First-principles data

crystal  symmetry  functional  remark  result
CdPbF₆ (cadmium lead fluoride)  R3̄  GGA-PBEsol  doubtful: two programs disagree under PBEsol  cell volume V (hexagonal axes, Z = 3) 391.4 Å³
Sr2Au2PAs  P-6m2  r²SCAN  -  cell volume V 143.8 Å³; number of atoms in the cell 6